Simulation summary

[LDA] KPdO6Br (P312): V/N = 13.7 Å³ per atom